First-principles data

We ran r2SCAN on InAl2F9 in P321 and found that its elastic constant C11 is 62.2 GPa, its elastic constant C12 is -31.0 GPa, its elastic constant C13 is 31.4 GPa, its elastic constant C33 is 173 GPa, its elastic constant C44 is 69.9 GPa and its elastic constant C14 is -27.1 GPa.

We ran r2SCAN on Y3RhZn2 in Cmmm and found that its elastic constant C44 is 34.8 GPa, its elastic constant C55 is 36.6 GPa and its elastic constant C66 is 34.4 GPa.

We ran r2SCAN on TiAl3-type VPd₃ and found that its elastic constant C11 is 239 GPa, its elastic constant C12 is 166 GPa, its elastic constant C13 is 153 GPa, its elastic constant C33 is 249 GPa, its elastic constant C44 is 110 GPa and its elastic constant C66 is 123 GPa.

We ran r2SCAN+rVV10 on Ba2PtBi2 in C2/m and found that its elastic constant C11 is 60.1 GPa, its elastic constant C12 is 35.2 GPa, its elastic constant C13 is 16.9 GPa, its elastic constant C22 is 70.6 GPa, its elastic constant C23 is 34.9 GPa and its elastic constant C33 is 64.1 GPa.

We ran r2SCAN on TiTa3Mn8 in P3m1 and found that its elastic constant C11 is 251 GPa, its elastic constant C12 is 11.5 GPa, its elastic constant C13 is 38.1 GPa, its elastic constant C33 is 285 GPa, its elastic constant C44 is 104 GPa and its elastic constant C14 is 0.4 GPa.

When Y2CuAl3 in Cm is calculated with r2SCAN, the elastic constant C44 is 67.9 GPa, the elastic constant C55 is 42.9 GPa, the elastic constant C66 is 67.2 GPa, the elastic constant C15 is -1.7 GPa, the elastic constant C25 is 7.6 GPa and the elastic constant C35 is 1.1 GPa.

We ran r2SCAN+rVV10 on Ag(C2H6N2S)(CN) in P-1 and found that its elastic constant C44 is 12.3 GPa, its elastic constant C55 is 3.0 GPa, its elastic constant C66 is 7.4 GPa, its elastic constant C14 is 0.2 GPa, its elastic constant C15 is 4.0 GPa and its elastic constant C16 is 4.8 GPa.

When yttrium molybdate (Y₂Mo₃O₁₂) in #32 is calculated with r2SCAN, the elastic constant C11 is 75.1 GPa, the elastic constant C12 is 15.9 GPa, the elastic constant C13 is 31.2 GPa, the elastic constant C22 is 86.9 GPa, the elastic constant C23 is 33.3 GPa and the elastic constant C33 is 114 GPa.

We ran r2SCAN on B2 Ca1 S4 in #14 and found that its elastic constant C46 is -13.4 GPa.

We ran r2SCAN on Ca1 Co1 Ir1 in #74 and found that its elastic constant C11 is 170 GPa, its elastic constant C12 is 77.9 GPa, its elastic constant C13 is 82.6 GPa, its elastic constant C22 is 235 GPa, its elastic constant C23 is 101 GPa and its elastic constant C33 is 183 GPa.

We ran r2SCAN+U on F5 Mg1 V1 in #15 (remark: elastically unstable) and found that its elastic constant C46 is 32.8 GPa.

When Al1 Ge1 Tc1 in #107 is calculated with r2SCAN, the elastic constant C11 is 351 GPa, the elastic constant C12 is 113 GPa, the elastic constant C13 is 102 GPa, the elastic constant C33 is 370 GPa, the elastic constant C44 is 172 GPa and the elastic constant C66 is 161 GPa.